Computed values

compound, space group, method, result
Cu2Pd3Co, "P4/mmm, No. 123", r2SCAN meta-GGA, unit cell volume (Z = 1) 79.62 Å³
AgMo4, "I4/m, No. 87", PET-OMat-S (machine-learned potential), unit cell volume (10 atoms) 161.8 Å³
AuTlO2, P4mm, DFT-LDA, unit cell volume 57.40 Å³; number of formula units Z 1; volume per atom 14.35 Å³
Fe2P-type Pt2Ge, -, HISS+SOC, unit cell volume (9 atoms) 135.8 Å³